crystal; space group; functional; remark; net magnetic moment [μB per atom]
HoS; Fm-3m; GGA-PBE; 4f moments left out; 0.00
Ca3PbN; Pm-3m; GGA-PBEsol; -; 0.00
LiRuO3 (lithium ruthenium oxide); R32; r²SCAN; -; 0.00
Sr5(PO4)3Br; P63/m; r²SCAN; -; 0.00
K2LiCoF6; C2/m; r2SCAN+U; -; 0.00
intermetallic Ba4RhBi; R-3m; r2SCAN+rVV10; -; 0.00
cubic inverse perovskite Ca3SiO; -; r2SCAN+rVV10; -; 0.00
Rh3SeI7; P3m1; r2SCAN+rVV10; -; 0.00
LaB2N3; P6/mmm; r²SCAN; -; 0.00
RbEuS2 (rubidium europium sulfide); R-3m; r²SCAN; the magnetic order is undecided; 1.50
thallium calcium bromide (TlCaBr3); Pnma; r2SCAN+rVV10; -; 0.00
Sb2OCl8; C2/m; r2SCAN+D4; -; 0.00
CeThN3 (cerium thorium nitride); P21/c; GGA-PBEsol; -; 0.00
beryllium dinitride (BeN2); P63/m; r2SCAN+rVV10; -; 0.00
KZrVF6; F-43m; r2SCAN+U; -; 0.00
Mg3WO6 (magnesium tungsten oxide); R3; r²SCAN; -; 0.00
rucklidgeite (PbBi2Te4); -; r2SCAN+rVV10; -; 0.00
RbCaScF6 (rubidium calcium scandium fluoride); Ima2; r²SCAN; -; 0.00
intermetallic YbTh; P4/mmm; r2SCAN+rVV10; -; 0.00
MgPt2Si; P-6m2; r²SCAN; -; 0.00
Cs5MnS4; I-4; GGA-PBE; -; 0.40
Li3MnTaO5 (lithium manganese tantalum oxide); P-1; r2SCAN+U; -; 0.00
Cu2CoO4 (copper cobalt oxide); Fd-3m; r2SCAN+U; -; 0.14
Hg2WTe2O8; C2/c; HSE; -; 0.00
BaAl2F8 (barium aluminum fluoride); C2/m; r²SCAN; -; 0.00
RbTl4S3 (rubidium thallium sulfide); I422; GGA-PBEsol; -; 0.00
LiOCN; R3m; HSE06+D3; -; 0.00
PrMnGeO5; P-1; r2SCAN+U; 4f moments left out; 0.00
NaSnP; P63mc; rev-vdW-DF2; -; 0.00
Na6Ge2O7; C2/c; r²SCAN; -; 0.00
intermetallic HfPt2; I4/mmm; r²SCAN; -; 0.00
Rb2Zn2O3 (rubidium zinc oxide); Pbam; r²SCAN; -; 0.00